r2SCAN+rVV10 gives monoclinic C3H4CuN3S (space group P2_1/c, no. 14) an elastic constant (C44) of 15.6 GPa, an elastic constant (C55) of 21.9 GPa, an elastic constant (C66) of 14.5 GPa, an elastic constant (C15) of -16.3 GPa, an elastic constant (C25) of 1.7 GPa and an elastic constant (C35) of -15.4 GPa.

r2SCAN shifted to the HSE06 gap+SOC predicts that trigonal BiInV2O8 (space group P-3m1, no. 164) has an onset of direct absorption at 1 per μm of 3.78 eV, a theoretical onset above band gap of 0.22 eV, an onset of direct absorption at 10 per μm of 4.01 eV, a direct absorption at 589 nm of 0.00 per μm and an efficiency of an ideal solar cell 0.5 μm thick by direct absorption of 0.3 %.

r2SCAN+rVV10 gives a hcp Tl (0001)/α-B6O (0001) stack a shortest distance across of 2.38 Å and an interface dipole of -1.56 eV.

HSE06 predicts that monoclinic YHOSe (space group P2_1/m, no. 11) ((001) biaxial strain, ε_∥ = -4.5%, ε_⊥ = 0) has a lowest optical phonon at the zone centre (negative if imaginary) of 96.29 cm⁻¹.

TPSS predicts that H-phase Ti2AlN (under uniaxial strain of +2% in the [1-100] direction) has a density of states within about 0.2 eV of the Fermi level of 0.472 states/eV per atom.

r2SCAN gives LaMnN2 (space group Pmmn) a density of 6.86 g/cm³, an energy above competing phases of -42 meV/atom and a cohesive energy of 5.33 eV/atom.

r2SCAN predicts that the (1 1 0) surface plane of tetragonal AgCuCdSiSe4 (space group I-4, no. 82) has a surface energy of 0.49 J/m2.

r2SCAN gives orthorhombic PaNiAg4 (space group Cmcm, no. 63) a density of 11.35 g/cm³, an energy above competing phases of 56 meV/atom, a cohesive energy of 3.80 eV/atom and a states at Fermi level of 0.64 per eV per atom.

r2SCAN+rVV10 gives tetragonal CuAuAl2Te4 (space group I-4, no. 82) (absolute temperature 300 K) a cubic forces at classical thermal displacements percent of harmonic of 21, a four phonon percent of heat carrying phonons scattering of 28 and a tunnelling percent of conductivity of 6.

r2SCAN+rVV10 gives Y4TeSe3 (space group Pm-3m) a wavelength (dip in reflectance) of 410 nm and a reflectance (dip in reflectance) of 6 %.

r2SCAN predicts that tetragonal CaRhAsF (space group P4/nmm, no. 129) has an electrons per atom (filled shells, F 2p) of 5.8 and a band centre from the Fermi level (filled shells, F 2p) of -7.48 eV.

r2SCAN+SOC gives monoclinic Zr2TiPd4As4 (space group Pm, no. 6) (remark: The undoped crystal's own electrons and holes change the coefficient by 10 μV/K or more up to 10²⁰ per cm³ at 300 K, up to 10²¹ at 600 K and up to 10²¹ at 900 K, and the second set's often at heavier doping and lower temperature too. Those values, of which some even have their sign reversed, hang on the overlap, and on giving electrons and holes the same relaxation time. r2SCAN can close a real gap. HSE06 gives these bands no gap) a undoped Seebeck coefficient (best conducting, 300 K) of -11 μV/K, a undoped Seebeck coefficient (best conducting, 600 K) of -10 μV/K, a undoped Seebeck coefficient (best conducting, 900 K) of -7 μV/K, a undoped Seebeck coefficient (second, 300 K) of 17 μV/K, a undoped Seebeck coefficient (second, 600 K) of 34 μV/K and a undoped Seebeck coefficient (second, 900 K) of 46 μV/K.

r2SCAN gives tetragonal BaIr2GeB (space group I4mm, no. 107) a quadrupole coupling size (Ge) of 27.8 MHz, a highest NQR line (Ge) of 4.63 MHz, a field gradient Vzz (B) of 1.93 ×10²¹ V/m², a field gradient's asymmetry (B) of 0.00, a quadrupole coupling size (B) of 1.90 MHz and a highest NQR line (B) of 0.948 MHz.

HSE06 predicts that the (1 0 0) surface plane of orthorhombic Mg3Y2Co2 (space group Cmmm, no. 65) (9.3-Å-thick slab) has a work function of 3.35 eV.

r2SCAN predicts that tetragonal Sc2PtIn (space group P4/mmm, no. 123) has an energy of formation of -0.92 eV/atom.

r2SCAN gives tetragonal Sc4MgHf (space group P4/mmm, no. 123) a states at the Fermi level of 0.68 per eV per atom.

OFR2 predicts that orthorhombic GeS (space group Pnma, no. 62) has an energy of formation of -0.25 eV/atom. In the lab, it shows a formation enthalpy of -69 kJ/mol (298 K).

r2SCAN predicts that a disordered solid solution of YN1−xSx (x = 0.5) (space group Fm-3m, no. 225) has a mean nearest neighbour distances (Y–N) of 2.52 Å and a mean nearest neighbour distances (Y–S) of 2.73 Å.

r2SCAN gives rhombohedral Pt4Cu (space group R-3m, no. 166) an interband ε2 (3 eV) of 10 and an interband ε2 (5 eV) of 4.5.

r2SCAN gives monoclinic Sc4SbTeSe2 (space group P2/m, no. 10) a states at the Fermi level of 0.53 per eV per atom.

r2SCAN with HSE06 band edges predicts that N_O in orthorhombic La3InO6 (space group Cmc2_1, no. 36) (Wyckoff position 4a (0, 0.47, 0.73)) (remark: further charges may be stable) has a transition level above valence band (0/-1) of 2.11 eV and a transition level below conduction band (0/-1) of 2.17 eV.

r2SCAN with the gap of HSE06, with independent particles predicts that rhombohedral ScInO3 (space group R-3, no. 148) has a film's extinction coefficient k at 365 nm of 0.00 and a film's refractive index n at 365 nm of 2.11.

r2SCAN+U predicts that tetragonal Cs2KNiF6 (space group I4/mmm, no. 139) has a theoretical least direct gap of 1.26 eV.

r2SCAN+rVV10 gives CsCeNiS3 (space group Cmcm) a hole mass (along a) of 3.5 m_e and a hole mass (along c) of 12 m_e.

r2SCAN predicts that monoclinic CsRb2PaO4 (space group C2/m, no. 12) has an elastic constant (C44) of 23.2 GPa, an elastic constant (C55) of 18.0 GPa, an elastic constant (C66) of 18.7 GPa, an elastic constant (C15) of -2.5 GPa, an elastic constant (C25) of -5.5 GPa and an elastic constant (C35) of -20.9 GPa.

r2SCAN predicts that tetragonal Sr2Pt3SnGe4 (space group P-4m2, no. 115) has a states at the Fermi level of 0.37 per eV per atom.

r2SCAN gives orthorhombic BaCaGe (space group Pnma, no. 62) a density of 4.15 g/cm³ and a cohesive energy of 3.38 eV/atom.

r2SCAN+rVV10 gives amorphous Nb50La35Hf15 oxide (remark: a learned potential made the glass) a harmonic heat capacity (500 K) of 0.444 J/(g K) and a harmonic heat capacity (600 K) of 0.458 J/(g K).

r2SCAN+rVV10 predicts that hexagonal BaIn2P2 (space group P6_3/mmc, no. 194) (absolute temperature 600 K) has a lattice thermal conductivity within one 100 nm grain (a) of 2.6 W/(m K), a lattice thermal conductivity within one 100 nm grain (b) of 2.6 W/(m K) and a lattice thermal conductivity within one 100 nm grain (c) of 1.6 W/(m K).

r2SCAN+rVV10 gives tetragonal RbCuPS4 (space group I4/mcm, no. 140) an elastic constant (C11) of 26.6 GPa, an elastic constant (C12) of 5.0 GPa, an elastic constant (C13) of 6.4 GPa, an elastic constant (C33) of 102 GPa, an elastic constant (C44) of 2.9 GPa and an elastic constant (C66) of 3.9 GPa.

r2SCAN gives the (0 0 1) surface plane of monoclinic Hf4ZrC4 (space group C2/m, no. 12) a surface energy of 2.28 J/m2.

HSE06 gives the (V_Sc + H_i) complex in cubic Sc2O3 (remark: shallow levels aren't counted) a lowest stable charge of -4 e.